Computed values

tetragonal ZnPt₄Ca₃ [I4/mmm, tetragonal] by PET-OMAD-S (machine-learned potential) => unit-cell volume 288.9 Å³, number of atoms in the cell 16